Simulation summary

Ba2IrSi5 (Amm2, #38); DFT-r2SCAN; unit-cell volume (16 atoms) 345.4 Å³
Ge2Mn2Na2O7 (P-31m, #162); PBE+U; cell volume 167.8 Å³; number of atoms in the cell 13
Cd2TeSe (Pmc21); DFT-HSE06; unit-cell volume 256.6 Å³; number of formula units Z 2; volume per atom 32.08 Å³
Ni3Si (Pm-3m); DFT-r2SCAN; cell volume V 41.58 Å³; number of atoms in the cell 4
Bi2K3Li2Rb (Pm, #6); MACE-MPA-0 (machine-learned potential); volume of the unit cell (8 atoms) 307.8 Å³
MgZnPb4Sn2Se4S4 (Pm); PET-MAD-S 1.6 (machine-learned potential); unit cell volume 424.6 Å³; number of formula units Z 1; volume per atom 26.54 Å³
Al(SeO3)Br·6H2O (R3, #146); r²SCAN+rVV10; unit cell volume (hexagonal axes) 716.4 Å³; number of atoms in the cell 72
normal spinel magnesium aluminum oxide; DFT (LDA); cell volume 519.5 Å³; number of atoms in the cell 56
Br3Hg2I5Mo3 (P-1, #2); r²SCAN+rVV10; cell volume V 823.4 Å³; number of formula units Z 2
tantalum diboride (TaB2) (Pmmn, #59); DFT-PBEsol; conventional cell volume (Z = 2) 61.79 Å³
Co2NiPd (P3m1, #156); DFT-r2SCAN; cell volume V 47.66 Å³; number of atoms in the cell 4
La3Pb (Pm-3m, #221); PET-OMat-S (machine-learned potential); volume of the unit cell (Z = 1) 131.2 Å³
Pb3(SeO3)2I2 (C2/c); DFT-r2SCAN; unit cell volume 1143 Å³; number of atoms in the cell 52
CrSb2 (Pnnm); r²SCANh; cell volume 141.3 Å³; number of atoms in the cell 6; volume per atom 23.55 Å³
PtPdGe2Si2 (R-3m); DFT-r2SCAN; volume of the unit cell (hexagonal axes, 18 atoms) 307.6 Å³
B2 PdCu (Pm-3m); rSCAN; unit cell volume (2 atoms) 26.56 Å³; volume per atom 13.28 Å³
AgBiO2 (R-3m); revTPSS; unit-cell volume (hexagonal axes, Z = 3) 220.6 Å³; volume per atom 18.38 Å³
Mg3Se4Zn (Amm2, #38); DFT-r2SCAN; unit cell volume 424.2 Å³; number of formula units Z 2; volume per atom 26.51 Å³
Be2CdSe3 (Fdd2, #43); DFT-HSE06; unit cell volume 1957 Å³; number of atoms in the cell 96
InScPt2Ga2 (P-3m1); DFT-PBEsol; unit-cell volume (Z = 1) 101.9 Å³
MnNi5 (P-62m); MEAM (force field); unit-cell volume (Z = 1) 67.24 Å³; volume per atom 11.21 Å³
LiCdPtSn (F-43m); PET-OMAD-S (machine-learned potential); unit cell volume (Z = 4) 274.1 Å³; volume per atom 17.13 Å³
wurtzite boron monophosphide; PET-OMat-S (machine-learned potential); unit cell volume (Z = 2) 47.09 Å³
Ag6AuIn4Pd (Cm, #8); DFT (LDA); volume of the unit cell (Z = 2) 420.2 Å³